DFT results

1. YAG (YAG) [Ia-3d]: LDA (remark: the highest of several) LO phonon at Γ 856 cm⁻¹